When Ca2 Pu1 Se4 Sr1 (P2/m, #10) is calculated with r²SCAN+rVV10, the worst-axis ρ0λ is 92.0 ×10⁻¹⁶ Ω m² and the degree of transport spin polarisation is 52 %.